First-principles data

Cd2 Mg6 Sn1 (P$\bar{6}$2m) was studied in DFT (r2SCAN), where its total spin moment equals 0.00 μB/formula unit.

Within r2SCAN+rVV10, Cl4 La10 Ru5 (C2/m) is found to have a magnetic moment per formula unit of 0.00 μB.

Within DFT (r2SCAN), Pd1 Pt4 (Immm) (remark: the magnetic order is undecided) is found to have a total spin moment of 1.40 μB/formula unit.

Within AM05, Cr1 Fe1 Ir2 (Pmmm) (remark: doubtful: it relaxed to a cell whose proportions differ from the given one's by over 8%; other calculations of this phase find no net moment) is found to have a magnetic moment of 1.98 μB/formula unit.

Mn1 Te7 Y2 (Cmmm) was studied in r2SCAN+rVV10 (remark: the magnetic order is undecided), where its total spin moment equals 4.53 μB/formula unit.

Within HSEsol, Al5 K4 Li1 Te10 (I$\bar{4}$) is found to have a total magnetic moment of 0.00 μB/formula unit.

BaRuCoO5 (C2/c) was studied in hybrid DFT (HSE06) (remark: doubtful; another spin order may be lower), where its net moment equals 1.00 μB per formula unit.

gadolinium(II) oxide (P2$_1$/m) was studied in DFT (r2SCAN), where its net moment per formula unit equals 0.00 μB.

Ge1 Mn3 (Pm$\bar{3}$n) was studied in hybrid DFT (HSE06) (remark: other calculations of this phase find no net moment), where its net magnetic moment per formula unit equals 12.33 μB.

Mg1 Ni1 Pt2 (I4/mmm) was studied in r2SCAN+rVV10, where its magnetic moment equals 1.37 μB per formula unit.

Ba2ZnWO6 (Fm-3m) was studied in r2SCAN+U, where its net magnetic moment equals 0.00 μB per formula unit.

Within DFT (r2SCAN), Al3 Y5 (P6$_3$/mcm) (remark: the magnetic order is undecided) is found to have a net moment of 1.03 μB per formula unit.

Within r2SCAN+rVV10, rubidium perrhenate (I4$_1$/a) is found to have a total magnetic moment of 0.00 μB/formula unit.

Ba3MnO4 (Fm-3m) was studied in DFT (r2SCAN), where its magnetic moment equals 1.00 μB per formula unit.

platinous bromide (R$\bar{3}$m) was studied in HSE06+D3, where its net moment equals 0.00 μB per formula unit.

C$_8$H$_{12}$Cl$_4$N$_4$O$_2$V$_2$ (P$\bar{1}$) was studied in LDA+U, where its magnetic moment equals 2.00 μB per formula unit.

Within DFT (r2SCAN), Mo1 Ni1 P1 (P$\bar{6}$2m) is found to have a total magnetic moment of 0.00 μB per formula unit.

Within r2SCAN+U, As2 Ce1 O8 Rb3 (P$\bar{3}$m1) is found to have a total spin moment of 1.00 μB per formula unit.

B6 Nb5 (Cmmm) was studied in DFT (r2SCAN), where its total spin moment equals 0.00 μB/formula unit.

Within r2SCAN+rVV10, NaLi3I4 (Pca21) is found to have a total magnetic moment of 0.00 μB/formula unit.

B-type thulium sesquioxide was studied in hybrid DFT (HSE06) (remark: 4f moments left out), where its magnetic moment equals 0.00 μB/formula unit.

langbeinite-type Cs$_2$Ni$_2$Mo$_3$O$_{12}$ was studied in r2SCAN+U, where its magnetic moment per formula unit equals 0.00 μB.

Within HSE06+D3, Nd1 O3 Tl1 (R$\bar{3}$) (remark: 4f moments left out) is found to have a magnetic moment of 0.00 μB per formula unit.

Within DFT (r2SCAN), Fe2TiSi (Fm-3m) is found to have a magnetic moment per formula unit of 0.00 μB.